At the Eliashberg theory (on r²SCAN's linear response, with PBEsol's spin-orbit correction) level, Ga₃GeTe₂ (R3m, No. 160) (spin-orbit: if heavy) shows a ξ_clean (r²SCAN, incl. spin-orbit coupling correction, if any) of 566 nm and a product λ⟨ω²⟩ of EPC constant and mean square phonon frequency in r2SCAN, with any SOC correction of 140 meV².